We ran r2SCAN on CsMgRhF₆ [Imma, No. 74] and found that its nearest neighbours (Mg–F) is 1.93 Å, its nearest neighbours (Rh–F) is 1.97 Å and its nearest neighbours (Cs–F) is 3.12 Å.
When C₁₇H₁₆Br₂N₂ [P2₁, No. 4] is calculated with r2SCAN+rVV10, the electrons per atom (filled shells, Br 4p) is 5.0 and the band centre from the valence band top (filled shells, Br 4p) is -2.84 eV.
When Sr4FeRuO8 [Cmmm] (at 600 K) is calculated with r2SCAN+U, the lattice thermal conductivity within one 100 nm grain (a) is 2.0 W/(m K), the lattice thermal conductivity within one 100 nm grain (b) is 1.7 W/(m K) and the lattice thermal conductivity within one 100 nm grain (c) is 2.0 W/(m K).
When the (010) surface of Na3GaF6 [P21/c] is calculated with r2SCAN, the surface energy is 0.6 J/m².